First-principles data

compound  symmetry  system  lab value  method  remark  result
Hf3P4  I-43d  -  -  r2SCAN+rVV10  -  E_f -1.1 eV atom⁻¹
La3Ni  Pnma  -  formation enthalpy = -52.1 kJ/mol, or -0.135 eV/atom  optB86b-vdW  -  E_f -0.2 eV atom⁻¹
In₄SiS₄  Cc  p-type conduction  -  r2SCAN with spin–orbit coupling  The undoped crystal's own electrons and holes change the coefficient by 10 μV/K or more up to 10¹⁸ per cm³ at 900 K, and the second set's often at heavier doping and lower temperature too. Those values hang on the gap, and on giving electrons and holes the same relaxation time. r2SCAN usually makes a gap too narrow. HSE06 gives these bands a gap of 1.18 eV  Seebeck coefficient (1e+18 cm⁻³ doping, 300 K) 551 uV/K; Seebeck coefficient (1e+19 cm⁻³ doping, 300 K) 354 uV/K; Seebeck coefficient (1e+20 cm⁻³ doping, 300 K) 166 uV/K; Seebeck coefficient (1e+21 cm⁻³ doping, 300 K) 37 uV/K
ZrPd₂Zn  P6₃/mmc  -  -  PBEsol  -  near-Fermi-level density of states (DOS, window half-width ≈ 0.4 eV) 0.550 states/eV per atom
CuCo₃(PO₄)₄  Pm  at 300 K  -  r2SCAN+U  -  median v_g (heat carriers, highest-κ direction) 2.5 km s⁻¹; median lifetime of heat-carrying phonons along the direction of highest thermal conductivity 3.4 ps
FeAl₂Se₃S  P1  -  -  r²SCAN  -  Néel temperature T_N 5.4 K; mean-field critical temperature 9.6 K; paramagnetic Curie temperature θ_p -11 K
GaAlSn  P21/m  -  -  r²SCAN  -  ε″ (interband, 0.5 eV) 145; ε″ (interband, 0.75 eV) 89; ε″ (interband, 1 eV) 77; ε″ (interband, 1.25 eV) 59; ε″ (interband, 1.5 eV) 39; ε″ (interband, 2 eV) 24
Ga₂TeSeS  Cc  -  -  r2SCAN with spin–orbit coupling  -  valence-band spin splitting Δ_v 57 meV; spin-splitting energy ΔE (CB) 34 meV; coefficient α of the linear-in-k spin splitting in the conduction band 0.96 eV Å
ZnCoF₆(101̄1) surface  R3̄  outermost layer half a plane of Zn, subsurface F  -  r2SCAN+U  -  magnetic moment within the atomic spheres of the uppermost Co atoms 0.79 μB
KLiS  P6̄m2  -  -  PBEsol  -  G_VRH 18.64 GPa; E_Hill 45.93 GPa; elastic modulus C11 67.27 GPa; elastic modulus C12 21.66 GPa; elastic modulus C13 9.09 GPa
K₂RaBr₆  P1̄  -  -  r2SCAN+rVV10  -  calculated direct gap E_g,dir with spin-orbit coupling included 2.36 eV
tetragonal barium magnesium disilicate  -  -  -  r²SCAN  -  elastic stiffness constant C11 147 GPa; elastic stiffness constant C12 65.6 GPa; elastic stiffness constant C13 63.0 GPa; elastic stiffness constant C33 137 GPa; elastic stiffness constant C44 44.6 GPa; elastic stiffness constant C66 50.8 GPa
Li₃Al(BO₃)₂  P1̄  at 300 K  -  r²SCAN  -  median v_g (heat carriers, highest-κ direction) 3.3 km s⁻¹; median lifetime of heat-carrying phonons along the direction of highest thermal conductivity 6.8 ps
MnIn₁₅Se₁₆S₈  P1  -  -  HSE06  -  calculated band gap E_g 0.8 eV
Ge₇S₃  P3̄  hydrogen interstitial  -  the study of a defect (r2SCAN, against HSE06's band edges)  -  energy of formation of the defect with the Fermi energy at the gap centre, in the growth limit that favours it 1.28 eV
Nb(110) on TiB(101) (FeB structure)  -  -  -  r2SCAN+rVV10  -  work of interfacial separation per unit area 5.29 J/m²; work of adhesion W_ad (at most 2γ_metal) 4.96 J/m²; wetting angle θ 0 degrees; equilibrium interface separation d_eq 1.61 Å